Computed values

compound, symmetry, theory, result
NbV7Pd, Imm2, BEEF-vdW, conventional cell volume 255.6 Å³; number of formula units Z 2
YZnPO, R-3m, r2SCAN0, conventional cell volume (hexagonal axes) 391.6 Å³; number of formula units Z 6; volume per atom 16.32 Å³
Cs2CuBr2Cl2, Cmce, r2SCAN+U+rVV10, conventional cell volume (28 atoms) 919.0 Å³; volume per atom 32.82 Å³
CoAuZn6, C2/m, r²SCAN, conventional cell volume (16 atoms) 226.9 Å³
Bi4Mn6O19, I23, SCAN, conventional cell volume (58 atoms) 645.0 Å³; volume per atom 11.12 Å³
V5O8, P-1, r2SCAN+U, conventional cell volume 133.0 Å³; number of formula units Z 1
PbBiFeTiO6, Imm2, r2SCAN+U, conventional cell volume 267.2 Å³; number of atoms in the cell 20; volume per atom 13.36 Å³
In4Al2AsSb5, P3m1, HSE, conventional cell volume 383.5 Å³; number of formula units Z 1
B2 iron rhodium, Pm-3m, GGA-PBEsol, conventional cell volume (Z = 1) 26.04 Å³
germanium disulphide (GeS2), P2_1/c, r2SCAN+D3(BJ), conventional cell volume 291.0 Å³; number of formula units Z 4
Zn5S3Se2, Imm2, GGA-PBE, conventional cell volume 382.0 Å³; number of formula units Z 2
Al4N3As, Cm, r2SCAN+SOC, conventional cell volume 208.1 Å³; number of formula units Z 2
Nb5Ga2Si, I4/mcm, GGA-PBEsol, conventional cell volume (Z = 4) 521.6 Å³
Ag2BaS2, P-3m1, r²SCAN, conventional cell volume 120.5 Å³; number of formula units Z 1; volume per atom 24.11 Å³
NaTaAs2, I-42d, PET-MAD-S 1.6 (machine-learned potential), conventional cell volume (16 atoms) 470.6 Å³
Ta4NiCo, I422, r²SCAN, conventional cell volume (Z = 2) 184.4 Å³
BSi2P, I-42d, r²SCAN, conventional cell volume 242.7 Å³; number of formula units Z 4
TeSeI2, R3m, optB86b-vdW, "conventional cell volume (hexagonal axes, 12 atoms) 398.6 Å³"
MnSn2I6, P-31m, r2SCAN+U+rVV10, conventional cell volume 349.4 Å³; number of formula units Z 1
Ba4N2BrI, C2/m, SevenNet-0 (machine-learned potential), conventional cell volume (16 atoms) 502.1 Å³
Pr2MgNi2, P4/mbm, r²SCAN, conventional cell volume (Z = 2) 221.8 Å³
Ba2Ca2LiZn, Amm2, PET-OMat-S (machine-learned potential), conventional cell volume (12 atoms) 491.0 Å³; volume per atom 40.92 Å³
NbO2At, Cmcm, rVV10, conventional cell volume 325.8 Å³; number of formula units Z 4; volume per atom 20.37 Å³
Cu3MgFe2O8, R-3m, r2SCAN+U, conventional cell volume (hexagonal axes) 428.0 Å³; number of atoms in the cell 42
CuAuAs2Te2, P2_1/c, r2SCAN+rVV10, conventional cell volume 574.1 Å³; number of formula units Z 4
LaIrP, P63/mmc, GGA-PBEsol, conventional cell volume (Z = 2) 121.3 Å³
HfTi3N4, I4/mmm, r2SCAN+D3(BJ), conventional cell volume (16 atoms) 159.7 Å³
Sc2Ti2O7, C2/m, GGA-PBEsol, conventional cell volume 286.2 Å³; number of formula units Z 2
RuCuAl, Cmcm, HSE, conventional cell volume 157.5 Å³; number of formula units Z 4
half-Heusler ZrCoSb, F-43m, PET-OMat-S (machine-learned potential), conventional cell volume 226.4 Å³; number of formula units Z 4
infinite-layer SrCuO2, P4/mmm, r2SCAN-L, conventional cell volume 53.22 Å³; number of formula units Z 1
GaAlPSb, Pmm2, GGA-PBEsol, conventional cell volume (4 atoms) 97.34 Å³